Simulation summary

| Crystal | Space group | Method | Lattice parameter a [Å] | Unit cell dimension b [Å] | Unit-cell edge length c [Å] | Calculated density [g cm⁻³] | avg. NN distance r_NN [Å] | avg. distance from Fe to its 7 NNs [Å] |
|---|---|---|---|---|---|---|---|---|
| FeMo3B4 | Pm | DFT (PBEsol) | 4.439 | 3.012 | 5.794 | 8.298 | 2.023 | 2.238 |